First-principles data

r²SCAN predicts that HfRh2Zn in Fm-3m has a volume of 15 Å^3/atom.